With r2SCAN, we obtain for tin-119 Mössbauer spectra of Sn4Co2La3 in #12 an average Mössbauer isomer shift (IS) referenced to CaSnO3 or SnO2 of 1.92 mm/s. With r2SCAN, we obtain for tin-119 Mössbauer spectra of Sn3Pt4ZrSr2 in #115 an average Mössbauer isomer shift (IS) referenced to CaSnO3 or SnO2 of 1.58 mm/s. Calculations on the 119Sn Mössbauer spectrum of Bi2Sn3S8 in C2/m with r2SCAN+rVV10 yield an average Mössbauer isomer shift (IS) referenced to CaSnO3 or SnO2 of 2.05 mm/s. With r2SCAN+rVV10, we obtain for tin-119 Mössbauer spectra of Sn5MgBr12 in #12 an average Mössbauer isomer shift (IS) referenced to CaSnO3 or SnO2 of 4.27 mm/s. With r2SCAN, we obtain for tin-119 Mössbauer spectra of Sn3Al2Sr3 in #63 an average Mössbauer isomer shift (IS) referenced to CaSnO3 or SnO2 of 1.98 mm/s. With r2SCAN, we obtain for tin-119 Mössbauer spectra of Sn13Ni4Yb7 in #83 an average Mössbauer isomer shift (IS) referenced to CaSnO3 or SnO2 of 1.98 mm/s. With r2SCAN, we obtain for tin-119 Mössbauer spectra of Sn2ZnAuBa2 in #187 an average Mössbauer isomer shift (IS) referenced to CaSnO3 or SnO2 of 1.88 mm/s. With r2SCAN, we obtain for tin-119 Mössbauer spectra of Sn2PtLa in #71 an average Mössbauer isomer shift (IS) referenced to CaSnO3 or SnO2 of 1.87 mm/s. Calculations on the 119Sn Mössbauer spectrum of La4Co2Sn5 in C2/m with r2SCAN yield an average Mössbauer isomer shift (IS) referenced to CaSnO3 or SnO2 of 1.93 mm/s. With r2SCAN, we obtain for tin-119 Mössbauer spectra of Sn6Ni5Mg4 in #160 an average Mössbauer isomer shift (IS) referenced to CaSnO3 or SnO2 of 1.79 mm/s. With r2SCAN+rVV10, we obtain for tin-119 Mössbauer spectra of Sn2BaO3 in #29 an average Mössbauer isomer shift (IS) referenced to CaSnO3 or SnO2 of 2.36 mm/s. With r2SCAN, we obtain for tin-119 Mössbauer spectra of Sn6PdSr2 in #38 an average Mössbauer isomer shift (IS) referenced to CaSnO3 or SnO2 of 2.16 mm/s.